Compound & Functional & Remark & Valence band offset Ev(film) − Ev(substrate) [eV] & Conduction band offset Ec(film) − Ec(substrate) [eV] \\
\hline
MoSe2 (0001) with a RbLuS2 (0001) overlayer & r²SCAN+rVV10 with HSE06 band edges & - & 0.764 & 2.60 \\
hexagonal CdS (10-10) with a LiF (100) overlayer & r²SCAN+rVV10 with HSE06 band edges & - & -3.65 & 6.00 \\
Ag2BaSnSe4 (100) with a BaMg2P2 (0001) overlayer & r²SCAN+rVV10 with HSE06 band edges & - & -0.255 & 0.629 \\
P-3m1 SnSe2(0001) on P63/mmc MoTe2(0001) & r²SCAN+rVV10 with HSE06 band edges & - & -0.817 & -0.757 \\
Ag2BaSnS4 (010) with an Ag3PSe4 (010) overlayer & r²SCAN+rVV10 with HSE06 band edges & - & -0.457 & -0.450 \\
PbCl2 (100) with a Te (10-10) overlayer, coincidence cell 2 & r²SCAN+rVV10 with HSE06 band edges & - & 2.74 & -1.11 \\
Fm-3m BaF2(110) on P4/nmm AcOBr(001) & r²SCAN+rVV10 with HSE06 band edges & - & -1.39 & 2.27 \\
P63/mmc MoTe2(0001) on F-43m AgI(111)B & r²SCAN+rVV10 with HSE06 band edges & - & 0.359 & -0.708 \\
AgAlTe2 (110) with an AgGaTe2 (110) overlayer & HSE06 hybrid DFT & not checked against measurements & 0.24 & -0.65 \\
CuInS2 (110) with a SrTiO3 (110) overlayer & r²SCAN+rVV10 with HSE06 band edges & - & -2.25 & -0.10 \\
c-BN (110) with a ZnCl2 (010) overlayer & r²SCAN+rVV10 with HSE06 band edges & - & -0.57 & -0.80 \\
F-43m InSb(100) on Fm-3m MgO(100) & r²SCAN+rVV10 with HSE06 band edges & - & 3.26 & -3.34 \\